Computed values

Crystal & Method & Remark & Mass density [g/cm3] & Young's modulus [GPa] & Mean cation coordination number & Average bond distance [Å] & Energy of formation [eV atom⁻¹] \\
\hline
a-(SiO$_{2}$)$_{0.703}$(ZrO$_{2}$)$_{0.216}$(Al$_{2}$O$_{3}$)$_{0.081}$ & r2SCAN+rVV10 & a learned potential made the glass & 2.865 & 73.104 & 4.333 & 1.761 & -3.087 \\